LiNiIn2 [Fm-3m]
functional: r2SCAN meta-GGA
average volume per atom: 16.1 Å3/atom

As2 Fe1 Ge1 [I$\bar{4}$2d, tetragonal]
functional: r2SCAN meta-GGA
average volume per atom: 22.2 Å3/atom